Calculated properties

## crystalline V₃YN₄–amorphous HfO₂ interface, with 7 O/nm² at the interface
DFT (r2SCAN) results
remark: a learned potential made the glass
work function of the parted electrode: 3.552 eV